Calculated properties

| formula | symmetry | method | result |
|---|---|---|---|
| Ca2CdP2 | Cmc21 | r2SCAN meta-GGA | mean Bader basin volume V_Bader of Ca 14.5 Å³; mean Bader basin volume V_Bader of Cd 20.8 Å³; mean Bader basin volume V_Bader of P 34.5 Å³ |
| triclinic zinc molybdate | - | r2SCAN meta-GGA | mean Bader basin volume V_Bader of Zn 9.2 Å³; mean Bader basin volume V_Bader of Mo 11.1 Å³; mean Bader basin volume V_Bader of O 16.2 Å³ |
| orthorhombic NiIrGe2 | Pmn2_1 | r2SCAN meta-GGA | mean Bader basin volume V_Bader of Ni 11.9 Å³; mean Bader basin volume V_Bader of Ir 18.9 Å³; mean Bader basin volume V_Bader of Ge 13.8 Å³ |
| tetragonal ScPd5Ge | P4/mmm | r2SCAN meta-GGA | mean Bader basin volume V_Bader of Sc 9.9 Å³; mean Bader basin volume V_Bader of Pd 17.8 Å³; mean Bader basin volume V_Bader of Ge 12.7 Å³ |
| Ti2VGa2 | P4/mbm | r2SCAN meta-GGA | mean Bader basin volume V_Bader of Ti 11.6 Å³; mean Bader basin volume V_Bader of V 15.8 Å³; mean Bader basin volume V_Bader of Ga 20.2 Å³ |
| alpha-Ta3P | - | r2SCAN meta-GGA | mean Bader basin volume V_Bader of Ta 15.8 Å³; mean Bader basin volume V_Bader of P 17.4 Å³ |
| cubic Rb2GeBr6 | Fm-3m | r²SCAN+rVV10 | mean Bader basin volume V_Bader of Rb 27.9 Å³; mean Bader basin volume V_Bader of Ge 11.1 Å³; mean Bader basin volume V_Bader of Br 35.5 Å³ |
| tetragonal Sr2MgGa3Al4 | P-4m2 | r2SCAN meta-GGA | mean Bader basin volume V_Bader of Sr 19.7 Å³; mean Bader basin volume V_Bader of Mg 7.5 Å³; mean Bader basin volume V_Bader of Ga 30.8 Å³; mean Bader basin volume V_Bader of Al 20.0 Å³ |
| IrCuGa | P-6m2 | r2SCAN meta-GGA | mean Bader basin volume V_Bader of Ir 18.1 Å³; mean Bader basin volume V_Bader of Cu 10.7 Å³; mean Bader basin volume V_Bader of Ga 10.9 Å³ |
| triclinic PtSi3As2 | P1 | r2SCAN meta-GGA | mean Bader basin volume V_Bader of Pt 23.7 Å³; mean Bader basin volume V_Bader of Si 13.5 Å³; mean Bader basin volume V_Bader of As 23.7 Å³ |
| triclinic C14H12N2O5 | P-1 | r²SCAN+rVV10 | mean Bader basin volume V_Bader of C 9.6 Å³; mean Bader basin volume V_Bader of H 4.9 Å³; mean Bader basin volume V_Bader of O 16.3 Å³; mean Bader basin volume V_Bader of N 13.4 Å³ |
| monoclinic HfTiNi2 | P2_1/m | r2SCAN meta-GGA | mean Bader basin volume V_Bader of Hf 14.2 Å³; mean Bader basin volume V_Bader of Ti 10.4 Å³; mean Bader basin volume V_Bader of Ni 17.2 Å³ |
| monoclinic Tl3ScPu2Se6 | C2/m | r²SCAN+rVV10 | mean Bader basin volume V_Bader of Tl 30.6 Å³; mean Bader basin volume V_Bader of Sc 11.2 Å³; mean Bader basin volume V_Bader of Pu 21.5 Å³; mean Bader basin volume V_Bader of Se 32.5 Å³ |
| monoclinic C6H6O4 | P2_1/m | r²SCAN+rVV10 | mean Bader basin volume V_Bader of C 7.3 Å³; mean Bader basin volume V_Bader of H 6.0 Å³; mean Bader basin volume V_Bader of O 15.5 Å³ |
| orthorhombic CICl2F3 | Cmce | r²SCAN+rVV10 | mean Bader basin volume V_Bader of C 3.6 Å³; mean Bader basin volume V_Bader of I 30.1 Å³; mean Bader basin volume V_Bader of Cl 31.3 Å³; mean Bader basin volume V_Bader of F 14.9 Å³ |
| orthorhombic MgIr4B3 | Pmmm | r2SCAN meta-GGA | mean Bader basin volume V_Bader of Mg 5.3 Å³; mean Bader basin volume V_Bader of Ir 17.6 Å³; mean Bader basin volume V_Bader of B 6.2 Å³ |
| orthorhombic Sr2TeO5 | Cmcm | r2SCAN meta-GGA | mean Bader basin volume V_Bader of Sr 18.8 Å³; mean Bader basin volume V_Bader of Te 9.1 Å³; mean Bader basin volume V_Bader of O 17.3 Å³ |
| monoclinic Sc2V4Fe3C3 | C2/c | r2SCAN meta-GGA | mean Bader basin volume V_Bader of Sc 10.2 Å³; mean Bader basin volume V_Bader of V 9.8 Å³; mean Bader basin volume V_Bader of Fe 17.3 Å³; mean Bader basin volume V_Bader of C 11.8 Å³ |
| cubic Ba2Sn | Fm-3m | r2SCAN meta-GGA | mean Bader basin volume V_Bader of Ba 37.3 Å³; mean Bader basin volume V_Bader of Sn 74.9 Å³ |
| cubic Rb2MgGeBr6 | Fm-3m | r²SCAN+rVV10 | mean Bader basin volume V_Bader of Rb 30.4 Å³; mean Bader basin volume V_Bader of Mg 5.9 Å³; mean Bader basin volume V_Bader of Ge 16.4 Å³; mean Bader basin volume V_Bader of Br 38.4 Å³ |
| ZrTiAl2 | P4/mmm | r2SCAN meta-GGA | mean Bader basin volume V_Bader of Zr 17.1 Å³; mean Bader basin volume V_Bader of Ti 13.4 Å³; mean Bader basin volume V_Bader of Al 20.1 Å³ |
| tetragonal LaNi2Ga2 | I4/mmm | r2SCAN meta-GGA | mean Bader basin volume V_Bader of La 21.8 Å³; mean Bader basin volume V_Bader of Ni 15.7 Å³; mean Bader basin volume V_Bader of Ga 17.5 Å³ |
| tetragonal Ti5Mn4Ag | P4/mmm | r2SCAN meta-GGA | mean Bader basin volume V_Bader of Ti 10.7 Å³; mean Bader basin volume V_Bader of Mn 17.1 Å³; mean Bader basin volume V_Bader of Ag 21.6 Å³ |
| orthorhombic Co2Si (dicobalt silicide) | Pbcm | r2SCAN meta-GGA | mean Bader basin volume V_Bader of Co 10.9 Å³; mean Bader basin volume V_Bader of Si 10.9 Å³ |
| NbNiSe3 | P21/m | r²SCAN+rVV10 | mean Bader basin volume V_Bader of Ni 12.9 Å³; mean Bader basin volume V_Bader of Nb 13.4 Å³; mean Bader basin volume V_Bader of Se 27.0 Å³ |
| monoclinic C12H19NO6 | P2_1 | r²SCAN+rVV10 | mean Bader basin volume V_Bader of C 8.2 Å³; mean Bader basin volume V_Bader of H 5.6 Å³; mean Bader basin volume V_Bader of O 14.2 Å³; mean Bader basin volume V_Bader of N 11.3 Å³ |
| triclinic C20H11ClN2O2 | P-1 | r²SCAN+rVV10 | mean Bader basin volume V_Bader of C 10.0 Å³; mean Bader basin volume V_Bader of H 6.5 Å³; mean Bader basin volume V_Bader of O 15.3 Å³; mean Bader basin volume V_Bader of N 13.2 Å³; mean Bader basin volume V_Bader of Cl 29.5 Å³ |
| orthorhombic Mn2ZnN | Cmcm | r2SCAN meta-GGA | mean Bader basin volume V_Bader of Mn 10.8 Å³; mean Bader basin volume V_Bader of Zn 15.3 Å³; mean Bader basin volume V_Bader of N 10.1 Å³ |
| Ba2Zn2O2TeSe | P3m1 | r2SCAN meta-GGA | mean Bader basin volume V_Bader of Ba 26.9 Å³; mean Bader basin volume V_Bader of Zn 15.1 Å³; mean Bader basin volume V_Bader of O 17.9 Å³; mean Bader basin volume V_Bader of Te 41.2 Å³; mean Bader basin volume V_Bader of Se 34.8 Å³ |
| cubic MnZr6Cl15 | Im-3m | r²SCAN+rVV10 | mean Bader basin volume V_Bader of Mn 20.0 Å³; mean Bader basin volume V_Bader of Zr 13.2 Å³; mean Bader basin volume V_Bader of Cl 28.6 Å³ |
| orthorhombic Sr6In2Ga | Fmmm | r2SCAN meta-GGA | mean Bader basin volume V_Bader of Sr 29.3 Å³; mean Bader basin volume V_Bader of In 62.2 Å³; mean Bader basin volume V_Bader of Ga 57.9 Å³ |
| orthorhombic PdSbO4 | Pnc2 | r2SCAN meta-GGA | mean Bader basin volume V_Bader of Pd 12.4 Å³; mean Bader basin volume V_Bader of Sb 9.0 Å³; mean Bader basin volume V_Bader of O 11.7 Å³ |